Li(H2SO4)3(HSO4) in No. 1 was studied in r2SCAN+rVV10, where its hole density-of-states effective mass equals 18 m_e, its valence-band effective DOS at 300 K equals 2e+21 per cm³ and its ΔE(VB1–VB2) equals 0.01 eV.
ZnSnGe2Cl8 in No. 2 was studied in r2SCAN+rVV10, where its hole density-of-states effective mass equals 4.1 m_e, its valence-band effective DOS at 300 K equals 2.1e+20 per cm³ and its ΔE(VB1–VB2) equals 0.29 eV.
C10H8CoN2S2 in C2/c was studied in r2SCAN+rVV10, where its hole density-of-states effective mass equals 7.5 m_e, its valence-band effective DOS at 300 K equals 5.2e+20 per cm³ and its valence-band separation Ev1 − Ev2 within the VBM spin channel equals 0.00 eV.
Bi2AlS4Cl in No. 12 was studied in r2SCAN+rVV10, where its hole density-of-states effective mass equals 1.0 m_e, its valence-band effective DOS at 300 K equals 2.6e+19 per cm³ and its ΔE(VB1–VB2) equals 0.22 eV.
Within r2SCAN+rVV10, Sb2OSe2 in No. 12 is found to have a hole density-of-states effective mass of 4.0 m_e, a valence-band effective DOS at 300 K of 2e+20 per cm³ and a ΔE(VB1–VB2) of 0.06 eV.
Within r2SCAN+rVV10, NH4B11O16(OH)2 in No. 15 is found to have a hole density-of-states effective mass of 8.0 m_e, a valence-band effective DOS at 300 K of 5.7e+20 per cm³ and a ΔE(VB1–VB2) of 0.00 eV.